DFT results

| formula | space group | method | result |
|---|---|---|---|
| OsPt3 | R-3m | r2SCAN | unit cell volume (hexagonal axes, Z = 6) 358.6 Å³ |
| GeO3Sr | P-1 | HSE06 | conventional cell volume 489.3 Å³; number of atoms in the cell 30 |
| Mg5Pd3 | I4/mcm | r2SCAN+rVV10 | cell volume V 557.8 Å³; number of formula units Z 4 |
| Ti3GaC2 | P63/mmc | HSE06 | cell volume V 148.2 Å³; number of atoms in the cell 12 |
| B4K2O7 | P-1 | vdW-DF2 | unit cell volume (Z = 4) 646.4 Å³ |
| InN4Sc2Y | I4/mmm | PET-MAD-S 1.6 (machine-learned potential) | conventional cell volume 201.3 Å³; number of formula units Z 2 |
| Ag2W5 | C2/m | PET-OMAD-S (machine-learned potential) | unit cell volume 222.9 Å³; number of atoms in the cell 14 |
| Au8HfZr3 | Immm | r2SCAN+SOC | cell volume (24 atoms) 444.7 Å³ |
| CaLa2O6Si | R-3 | N12 | unit cell volume (hexagonal axes) 362.7 Å³; number of atoms in the cell 30; volume per atom 12.09 Å³ |
| AgBa2O4Sc | P4/mmm | PBEsol | cell volume (8 atoms) 139.9 Å³ |
| CsGdTe3Zn | Cmcm | r2SCAN+D3 | unit cell volume (Z = 4) 867.6 Å³; volume per atom 36.15 Å³ |
| AuCaSnZn2 | I4mm | AM05 | unit cell volume 210.2 Å³; number of atoms in the cell 10 |